r²SCAN run on Bi3Ti5Zn [P63/mcm, No. 193] finished: Bi 6p orbital occupancy per atom = 3.7, occupied Bi 6p band centre relative to EF = -3.88 eV
r2SCAN+rVV10 run on InP2S7Tl2 [C2/m, No. 12] finished: Tl 6s orbital occupancy per atom = 1.9, barycentre of the filled part of the Tl 6s band referenced to the valence band edge Ev = -3.80 eV, Tl 6p orbital occupancy per atom = 0.9, In 5s orbital occupancy per atom = 0.9, barycentre of the filled part of the In 5s band referenced to the valence band edge Ev = -6.20 eV, In 5p orbital occupancy per atom = 1.6
r2SCAN+rVV10 run on NiPd3Sb12 [R-3, No. 148] finished: Ni 3d orbital occupancy per atom = 8.9, occupied Ni 3d band centre relative to EF = -2.65 eV, Pd 4d orbital occupancy per atom = 9.2, occupied Pd 4d band centre relative to EF = -4.20 eV, Sb 5s orbital occupancy per atom = 1.7, occupied Sb 5s band centre relative to EF = -9.65 eV
r2SCAN+rVV10 run on CsK3Na2Sb2 [P3m1, No. 156] finished: Sb 5p orbital occupancy per atom = 4.7, barycentre of the filled part of the Sb 5p band referenced to the valence band edge Ev = -0.50 eV
r²SCAN run on RhSnBi [F-43m] finished: Rh 4d orbital occupancy per atom = 8.5, occupied Rh 4d band centre relative to EF = -2.52 eV, Sn 5s orbital occupancy per atom = 1.5, occupied Sn 5s band centre relative to EF = -7.48 eV, Sn 5p orbital occupancy per atom = 2.4, occupied Sn 5p band centre relative to EF = -3.43 eV
r²SCAN run on PoRuSb [P21/c, No. 14] finished: Po 6p orbital occupancy per atom = 3.9, barycentre of the filled part of the Po 6p band referenced to the valence band edge Ev = -3.62 eV
r²SCAN run on As4SbSn3 [Cmmm, No. 65] finished: Sn 5s orbital occupancy per atom = 1.6, occupied Sn 5s band centre relative to EF = -6.83 eV, Sn 5p orbital occupancy per atom = 2.1, Sb 5s orbital occupancy per atom = 1.8, occupied Sb 5s band centre relative to EF = -9.03 eV, Sb 5p orbital occupancy per atom = 2.8
r2SCAN+rVV10 run on Y6AsTe3Se2 [C2/m] finished: Y 4d orbital occupancy per atom = 2.2, As 4s orbital occupancy per atom = 1.5, occupied As 4s band centre relative to EF = -11.70 eV, As 4p orbital occupancy per atom = 3.9, occupied As 4p band centre relative to EF = -3.63 eV, Te 5s orbital occupancy per atom = 1.6
r2SCAN+U+rVV10 run on TlMn2Cl5 [Cmcm] finished: Tl 6s orbital occupancy per atom = 2.0, barycentre of the filled part of the Tl 6s band referenced to the valence band edge Ev = -2.87 eV, Tl 6p orbital occupancy per atom = 0.8, Mn 3d orbital occupancy per atom = 5.2, barycentre of the filled part of the Mn 3d band referenced to the valence band edge Ev = -2.87 eV, Cl 3p orbital occupancy per atom = 5.6
r²SCAN run on N3SY4 [R-3m, No. 166] finished: Y 4d orbital occupancy per atom = 1.6, occupied Y 4d band centre relative to EF = -3.79 eV, N 2p orbital occupancy per atom = 4.2, occupied N 2p band centre relative to EF = -3.72 eV, S 3p orbital occupancy per atom = 4.7, occupied S 3p band centre relative to EF = -5.04 eV
r2SCAN+U run on Np2O7Tl2 [C2/m, No. 12] finished: Tl 6s orbital occupancy per atom = 1.8, barycentre of the filled part of the Tl 6s band referenced to the valence band edge Ev = -2.99 eV, Tl 6p orbital occupancy per atom = 0.5, barycentre of the filled part of the Tl 6p band referenced to the valence band edge Ev = -3.14 eV, Np 6d orbital occupancy per atom = 1.7, barycentre of the filled part of the Np 6d band referenced to the valence band edge Ev = -3.61 eV
r²SCAN run on Al3CoGe2Y3 [P-62m, No. 189] finished: Y 4d orbital occupancy per atom = 2.2, occupied Y 4d band centre relative to EF = -2.65 eV, Co 3d orbital occupancy per atom = 8.0, occupied Co 3d band centre relative to EF = -1.74 eV, Al 3p orbital occupancy per atom = 2.2, occupied Al 3p band centre relative to EF = -3.45 eV
r2SCAN+U run on AcBa2O6U [P21/c, No. 14] finished: U 6d orbital occupancy per atom = 1.6, barycentre of the filled part of the U 6d band referenced to the valence band edge Ev = -3.68 eV, U 5f orbital occupancy per atom = 2.6, barycentre of the filled part of the U 5f band referenced to the valence band edge Ev = -1.51 eV, O 2p orbital occupancy per atom = 4.8, barycentre of the filled part of the O 2p band referenced to the valence band edge Ev = -2.70 eV
r²SCAN run on Gd3NaO14Sb2Ti2 [C2/m, No. 12] finished: Sb 5s orbital occupancy per atom = 0.7, barycentre of the filled part of the Sb 5s band referenced to the valence band edge Ev = -8.23 eV, Sb 5p orbital occupancy per atom = 1.0, barycentre of the filled part of the Sb 5p band referenced to the valence band edge Ev = -4.98 eV, O 2p orbital occupancy per atom = 5.0, barycentre of the filled part of the O 2p band referenced to the valence band edge Ev = -2.42 eV
r2SCAN+rVV10 run on C8H12N2O8Zn [P21/c] finished: N 2p orbital occupancy per atom = 3.2, barycentre of the filled part of the N 2p band referenced to the valence band edge Ev = -5.22 eV, H 1s orbital occupancy per atom = 0.4, barycentre of the filled part of the H 1s band referenced to the valence band edge Ev = -7.50 eV, Zn 3d orbital occupancy per atom = 10, barycentre of the filled part of the Zn 3d band referenced to the valence band edge Ev = -4.95 eV
r²SCAN run on BiCuMg [P63mc, No. 186] finished: Cu 3d orbital occupancy per atom = 9.8, occupied Cu 3d band centre relative to EF = -3.64 eV, Bi 6s orbital occupancy per atom = 1.8, occupied Bi 6s band centre relative to EF = -11.73 eV, Bi 6p orbital occupancy per atom = 4.4, occupied Bi 6p band centre relative to EF = -3.47 eV
r²SCAN run on Pb4GdSb3O13 [R3m] finished: O 2p orbital occupancy per atom = 5.0, barycentre of the filled part of the O 2p band referenced to the valence band edge Ev = -2.42 eV
r²SCAN run on Rb4H4Te2O10·10H2O [P-1] finished: Rb 4p orbital occupancy per atom = 6.0, barycentre of the filled part of the Rb 4p band referenced to the valence band edge Ev = -8.24 eV, H 1s orbital occupancy per atom = 0.4, barycentre of the filled part of the H 1s band referenced to the valence band edge Ev = -6.12 eV, Te 5s orbital occupancy per atom = 0.7, barycentre of the filled part of the Te 5s band referenced to the valence band edge Ev = -9.28 eV
r2SCAN+U run on CuHgO4Pt [Imma, No. 74] finished: O 2p orbital occupancy per atom = 5.0, barycentre of the filled part of the O 2p band referenced to the valence band edge Ev = -3.90 eV
r²SCAN run on RuSc2Zn [P4/mmm, No. 123] finished: Sc 3d orbital occupancy per atom = 1.9, occupied Sc 3d band centre relative to EF = -1.81 eV, Ru 4d orbital occupancy per atom = 7.5, occupied Ru 4d band centre relative to EF = -2.05 eV, Zn 3d orbital occupancy per atom = 9.9, occupied Zn 3d band centre relative to EF = -7.25 eV
r²SCAN run on Mg2Pt5Zr [I4/mmm, No. 139] finished: Zr 4d orbital occupancy per atom = 2.9, occupied Zr 4d band centre relative to EF = -3.53 eV, Pt 5d orbital occupancy per atom = 9.1, occupied Pt 5d band centre relative to EF = -3.36 eV
r²SCAN run on Rh3Si2Sr [Imma, No. 74] finished: Rh 4d orbital occupancy per atom = 8.5, occupied Rh 4d band centre relative to EF = -2.63 eV, Si 3p orbital occupancy per atom = 2.8, occupied Si 3p band centre relative to EF = -3.83 eV
r2SCAN+rVV10 run on AgCl3 [R-3m, No. 166] finished: Ag 4d orbital occupancy per atom = 9.9, barycentre of the filled part of the Ag 4d band referenced to the valence band edge Ev = -2.28 eV, Cl 3p orbital occupancy per atom = 5.2, barycentre of the filled part of the Cl 3p band referenced to the valence band edge Ev = -3.09 eV
r2SCAN+rVV10 run on C16H14N2O10 [P-1, No. 2] finished: N 2p orbital occupancy per atom = 3.2, barycentre of the filled part of the N 2p band referenced to the valence band edge Ev = -4.09 eV
r2SCAN+rVV10 run on C17H15NNiO5S [P-1] finished: C 2p orbital occupancy per atom = 2.7, barycentre of the filled part of the C 2p band referenced to the valence band edge Ev = -5.40 eV, O 2p orbital occupancy per atom = 4.7, barycentre of the filled part of the O 2p band referenced to the valence band edge Ev = -4.19 eV, S 3p orbital occupancy per atom = 3.9, barycentre of the filled part of the S 3p band referenced to the valence band edge Ev = -2.96 eV
r²SCAN run on IrMoSiV [F-43m, No. 216] finished: V 3d orbital occupancy per atom = 3.7, occupied V 3d band centre relative to EF = -2.76 eV, Mo 4d orbital occupancy per atom = 5.7, occupied Mo 4d band centre relative to EF = -2.50 eV, Ir 5d orbital occupancy per atom = 8.0, occupied Ir 5d band centre relative to EF = -4.12 eV
r2SCAN+U run on Fe2O5Ti [Cmc21, No. 36] finished: Fe 3d orbital occupancy per atom = 5.6, barycentre of the filled part of the Fe 3d band referenced to the valence band edge Ev = -5.51 eV, Ti 3d orbital occupancy per atom = 1.9, barycentre of the filled part of the Ti 3d band referenced to the valence band edge Ev = -3.51 eV, O 2p orbital occupancy per atom = 5.1, barycentre of the filled part of the O 2p band referenced to the valence band edge Ev = -2.82 eV
r²SCAN run on Mg4ZnGa2 [R-3m] finished: Zn 3d orbital occupancy per atom = 10, occupied Zn 3d band centre relative to EF = -7.71 eV, Ga 4s orbital occupancy per atom = 1.7, occupied Ga 4s band centre relative to EF = -6.45 eV, Ga 4p orbital occupancy per atom = 3.8, occupied Ga 4p band centre relative to EF = -2.35 eV
r²SCAN run on As3La2PPd4 [P-4m2, No. 115] finished: As 4s orbital occupancy per atom = 1.6, occupied As 4s band centre relative to EF = -11.57 eV, As 4p orbital occupancy per atom = 3.6, occupied As 4p band centre relative to EF = -3.81 eV, P 3p orbital occupancy per atom = 3.5, occupied P 3p band centre relative to EF = -4.01 eV
r2SCAN+U run on cotunnite-type F2Mn finished: Mn 3d orbital occupancy per atom = 5.1, barycentre of the filled part of the Mn 3d band referenced to the valence band edge Ev = -1.39 eV, F 2p orbital occupancy per atom = 5.7, barycentre of the filled part of the F 2p band referenced to the valence band edge Ev = -3.79 eV
r²SCAN run on AsCoTa2 [Amm2, No. 38] finished: As 4p orbital occupancy per atom = 3.7, occupied As 4p band centre relative to EF = -5.43 eV
r²SCAN run on AsInO3 [R3m, No. 160] finished: In 5s orbital occupancy per atom = 0.6, barycentre of the filled part of the In 5s band referenced to the valence band edge Ev = -4.80 eV, In 5p orbital occupancy per atom = 0.8, barycentre of the filled part of the In 5p band referenced to the valence band edge Ev = -3.15 eV, As 4s orbital occupancy per atom = 1.3, barycentre of the filled part of the As 4s band referenced to the valence band edge Ev = -6.49 eV